Formula, Space group, Theory, Result
O8Rb3Re2, R-3m, r2SCAN meta-GGA, energy above hull 12 meV/atom; cohesive energy 5.07 eV/atom; states at Fermi level 0.54 per eV per atom; unenhanced Sommerfeld coefficient 16.6 mJ/(mol K²); density 5.12 g/cm³; formation energy with spin-orbit coupling -1.975 eV/atom
AlMg30O32Zn, P4/mmm, r2SCAN meta-GGA, energy above hull 58 meV/atom; cohesive energy 5.19 eV/atom; states at Fermi level 0.07 per eV per atom; unenhanced Sommerfeld coefficient 10.2 mJ/(mol K²); density 3.69 g/cm³
CNb2Zn, P63/mmc, r2SCAN meta-GGA, energy above hull 81 meV/atom; cohesive energy 5.92 eV/atom; states at Fermi level 0.30 per eV per atom; unenhanced Sommerfeld coefficient 2.84 mJ/(mol K²); density 7.52 g/cm³
CoFe2Ir5, I4/mmm, r2SCAN meta-GGA, energy above hull 51 meV/atom; cohesive energy 6.28 eV/atom; states at Fermi level 0.92 per eV per atom; unenhanced Sommerfeld coefficient 17.44 mJ/(mol K²); density 17.49 g/cm³; formation energy with spin-orbit coupling -0.076 eV/atom
In4SrZn, Cmcm, r2SCAN meta-GGA, energy above hull 43 meV/atom; cohesive energy 2.45 eV/atom; states at Fermi level 0.33 per eV per atom; unenhanced Sommerfeld coefficient 4.62 mJ/(mol K²); density 6.59 g/cm³
Ti6CuGa5, Cmmm, r2SCAN meta-GGA, energy above hull 19 meV/atom; cohesive energy 4.31 eV/atom; states at Fermi level 0.62 per eV per atom; unenhanced Sommerfeld coefficient 17.4 mJ/(mol K²); density 6.34 g/cm³
GaO4V2, I41/amd, r2SCAN+U, energy above hull 0.0 meV/atom; states at Fermi level 0.13 per eV per atom; unenhanced Sommerfeld coefficient 2.17 mJ/(mol K²); density 5.32 g/cm³
BCu3Se4, I-42m, r2SCAN meta-GGA, energy above hull 0.0 meV/atom; cohesive energy 3.72 eV/atom; states at Fermi level 0.58 per eV per atom; unenhanced Sommerfeld coefficient 10.96 mJ/(mol K²); density 5.79 g/cm³
AlGe4La2Ni3, P-4m2, r2SCAN meta-GGA, energy above hull 71 meV/atom; cohesive energy 4.80 eV/atom; states at Fermi level 0.42 per eV per atom; unenhanced Sommerfeld coefficient 10.0 mJ/(mol K²); density 7.25 g/cm³
GePdTe, F-43m, r2SCAN meta-GGA, energy above hull 175 meV/atom; cohesive energy 3.57 eV/atom; states at Fermi level 0.13 per eV per atom; unenhanced Sommerfeld coefficient 0.93 mJ/(mol K²); density 7.68 g/cm³; formation energy with spin-orbit coupling -0.150 eV/atom
Ce4N2Se3, C2/c, r2SCAN meta-GGA, energy above hull 0.0 meV/atom; cohesive energy 5.75 eV/atom; states at Fermi level 0.18 per eV per atom; unenhanced Sommerfeld coefficient 3.78 mJ/(mol K²); density 6.26 g/cm³
BaRh2, Fd-3m, r2SCAN meta-GGA, energy above hull 42 meV/atom; cohesive energy 4.46 eV/atom; states at Fermi level 0.80 per eV per atom; unenhanced Sommerfeld coefficient 5.70 mJ/(mol K²); density 9.39 g/cm³